Computed values

According to r2SCAN+rVV10 shifted to the HSE06 gap, monoclinic C4H16In2N2Sb2Se7 in C2/c has a lowest photon energy with direct absorption coefficient α_dir ≥ 1 μm⁻¹ of 3.18 eV, a computed offset of the absorption onset above the band gap of 0.19 eV, a lowest photon energy with direct absorption coefficient α_dir ≥ 10 μm⁻¹ of 3.46 eV, an α at 589 nm (direct transitions only) of 0.00 per μm and a η_max of an ideal 0.5 μm thick solar cell (direct transitions only) of 3.0 %. According to r2SCAN+rVV10 shifted to the HSE06 gap, C8H16N6S2 in C2/c has a lowest photon energy with direct absorption coefficient α_dir ≥ 1 μm⁻¹ of 2.94 eV, a computed offset of the absorption onset above the band gap of 0.27 eV, a lowest photon energy with direct absorption coefficient α_dir ≥ 10 μm⁻¹ of 3.60 eV, an α at 589 nm (direct transitions only) of 0.00 per μm and a η_max of an ideal 0.5 μm thick solar cell (direct transitions only) of 4.9 %.